Calculated properties

Q: What does HSE06 hybrid DFT give for the point defect W_{Ga} in glassy InGaZnO (atomic ratio In:Ga:Zn:O = 14.3:14.3:14.3:57.1) (remark: this method failed its lab check; a learned potential made the glass; often metastable)?
A: The std. dev. of the +3/+1 charge transition level (above VBM, over sites) is 0.25 eV.

Q: What does HSE06 hybrid DFT give for the point defect Cr_{Si} in glassy SiO (atomic ratio Si:O = 33.3:66.7) (remark: this method failed its lab check; a learned potential made the glass; HSE06 spreads holes too much in silica; often metastable)?
A: The std. dev. of the +2/+1 charge transition level (above VBM, over sites) is 0.18 eV.

Q: What does HSE06 hybrid DFT give for Y on Al's site in amorphous AlN (remark: this method failed its lab check in oxides; a learned potential made the glass; the carrier often lies away from the defect)?
A: The std. dev. of the +1/0 charge transition level (above VBM, over sites) is 0.10 eV and the std. dev. of the 0/-1 charge transition level (above VBM, over sites) is 0.29 eV.

Q: What does HSE06 hybrid DFT give for C on O's site in amorphous In2O3 (remark: this method failed its lab check; a learned potential made the glass; often metastable)?
A: The std. dev. of the -1/-2 charge transition level (above VBM, over sites) is 0.31 eV.

Task: estimate the HSE06 hybrid DFT result for electrons trapped by the film itself in glassy ZrO (atomic ratio Zr:O = 33.3:66.7) (remark: this method failed its lab check; a learned potential made the glass).
Answer: std. dev. of the 0/-1 charge transition level (above VBM, over sites) 0.12 eV, std. dev. of the -1/-2 charge transition level (above VBM, over sites) 0.10 eV and std. dev. of the 0/-2 charge transition level (above VBM, over sites) 0.09 eV

Q: What does HSE06 hybrid DFT give for Pb on Si's site in amorphous Si3N4 (remark: this method failed its lab check in oxides; a learned potential made the glass)?
A: The std. dev. of the 0/-1 charge transition level (above VBM, over sites) is 0.64 eV, the std. dev. of the -1/-2 charge transition level (above VBM, over sites) is 0.37 eV and the std. dev. of the 0/-2 charge transition level (above VBM, over sites) is 0.38 eV.

Task: estimate the HSE06 hybrid DFT result for the point defect Sb_{Al} in glassy AlMgO (atomic ratio Al:Mg:O = 28.6:14.3:57.1) (remark: this method failed its lab check; a learned potential made the glass).
Answer: std. dev. of the +2/+1 charge transition level (above VBM, over sites) 0.56 eV, std. dev. of the +1/0 charge transition level (above VBM, over sites) 0.43 eV and std. dev. of the +2/0 charge transition level (above VBM, over sites) 0.48 eV

Task: estimate the HSE06 hybrid DFT result for the point defect S_{Al} in glassy AlO (atomic ratio Al:O = 40:60) (remark: this method failed its lab check; a learned potential made the glass).
Answer: std. dev. of the +3/+2 charge transition level (above VBM, over sites) 0.49 eV, std. dev. of the +2/+1 charge transition level (above VBM, over sites) 0.42 eV, std. dev. of the +1/0 charge transition level (above VBM, over sites) 0.26 eV and std. dev. of the +3/+1 charge transition level (above VBM, over sites) 0.33 eV

Task: estimate the HSE06 hybrid DFT result for the point defect Bi_{Ge} in glassy GeO (atomic ratio Ge:O = 33.3:66.7) (remark: this method failed its lab check; a learned potential made the glass).
Answer: std. dev. of the +1/0 charge transition level (above VBM, over sites) 0.48 eV, std. dev. of the 0/-1 charge transition level (above VBM, over sites) 0.49 eV and std. dev. of the +1/-1 charge transition level (above VBM, over sites) 0.24 eV

Task: estimate the HSE06 hybrid DFT result for interstitial H in amorphous HfSiO4 (remark: this method failed its lab check; a learned potential made the glass; the carrier often lies away from the defect).
Answer: std. dev. of the +1/0 charge transition level (above VBM, over sites) 0.28 eV and std. dev. of the 0/-1 charge transition level (above VBM, over sites) 0.38 eV

Q: What does HSE06 hybrid DFT give for F on O's site in amorphous HfO2 (remark: this method failed its lab check; a learned potential made the glass; the carrier often lies away from the defect)?
A: The std. dev. of the +1/0 charge transition level (above VBM, over sites) is 0.38 eV.